First-principles data

LaAu$_{3}$Zn$_{5}$ [Pnma, orthorhombic]; PET-MAD, harmonic, on a structure that the potential relaxed and DFT didn't; lowest zone-center optical phonon frequency (MLIP, imaginary shown as negative): 23 cm⁻¹; ω$_{max}$(Γ) (MLIP, no LO-TO splitting): 180 cm⁻¹; lowest vibrational wavenumber among modes that double the unit cell (machine-learned force field, negative when imaginary): 15 cm⁻¹; most negative phonon frequency (MLIP, 0 if no imaginary modes): 0 cm⁻¹; phonon ω$_{max}$ (MLIP): 184 cm⁻¹; first moment of the normalised phonon DOS from a machine-learned potential: 107 cm⁻¹